{"formula": "Fm3̄m Au (100) on top of P4/nmm Bi₂OS₂ (001)", "xc": "r2SCAN+rVV10", "d_min (film–substrate) [Å]": 2.59, "interface dipole barrier [eV]": 1.02}
{"formula": "Cmcm NbB (111) on top of P6₃/m Si₃N₄ (101̄0)", "xc": "r2SCAN+rVV10", "d_min (film–substrate) [Å]": 1.52, "interface dipole barrier [eV]": -0.27}
{"formula": "P6̄m2 NbN (101̄0) on top of F4̄3m GaP (110)", "xc": "r2SCAN+rVV10", "d_min (film–substrate) [Å]": 1.76, "interface dipole barrier [eV]": 1.39}
{"formula": "I-42d SiO2(001) on P-4m2 CdZnTe2(100) [zincblende (110)]", "xc": "r2SCAN+rVV10", "d_min (film–substrate) [Å]": 1.80}
{"formula": "I4/mmm WSi₂ (110) on top of P6₃/mmc MoSe₂ (0001)", "xc": "r2SCAN+rVV10", "d_min (film–substrate) [Å]": 2.60, "interface dipole barrier [eV]": -0.11}
{"formula": "Fd3̄m La₂Sn₂O₇ (100) on top of P6₃mc GaN (112̄0)", "xc": "r2SCAN+rVV10", "d_min (film–substrate) [Å]": 1.87}
{"formula": "Fm-3m ThN(100) on Fm-3m CaSe(100)", "xc": "r2SCAN+rVV10", "d_min (film–substrate) [Å]": 2.53, "interface dipole barrier [eV]": -0.0120}
{"formula": "Ia-3 In2O3(100) on Pnma SrY2O4(001)", "xc": "r2SCAN+rVV10", "d_min (film–substrate) [Å]": 2.01, "interface dipole barrier [eV]": 0.706}
{"formula": "Fd3̄m LaNi₂ (111) on top of R3̄c InF₃ (0001)", "xc": "r2SCAN+rVV10", "d_min (film–substrate) [Å]": 2.32, "interface dipole barrier [eV]": -2.24}
{"formula": "I41/amd Sn(100) on Fddd BaAu2P4(011)", "xc": "r2SCAN+rVV10", "d_min (film–substrate) [Å]": 2.59, "interface dipole barrier [eV]": -0.77}
{"formula": "P6₃/mmc CuS (0001) on top of Pm3̄m NdZn (111)", "xc": "r2SCAN+rVV10", "d_min (film–substrate) [Å]": 2.37}
{"formula": "P6₃/mmc Zr (101̄0) on top of R3̄m GaGeTe (0001)", "xc": "r2SCAN+rVV10", "d_min (film–substrate) [Å]": 2.79, "interface dipole barrier [eV]": -0.832}
{"formula": "P63/mmc Ti2GaC(0001) on P63mc AlN(0001)A", "xc": "r2SCAN+rVV10", "d_min (film–substrate) [Å]": 1.96, "interface dipole barrier [eV]": -0.647}
{"formula": "I4/mmm WSi₂ (001) on top of I4₁/a NbO₂ (101)", "xc": "r2SCAN+rVV10", "d_min (film–substrate) [Å]": 1.67, "interface dipole barrier [eV]": 0.92}
{"formula": "Cmcm ZrSi2(010) on P4/nmm AgLaOS(001)", "xc": "r2SCAN+rVV10", "d_min (film–substrate) [Å]": 2.60}
{"formula": "P-6m2 TaN(10-11) on P-3m1 CaMg2Sb2(0001)", "xc": "r2SCAN+rVV10", "d_min (film–substrate) [Å]": 2.33, "interface dipole barrier [eV]": 1.53}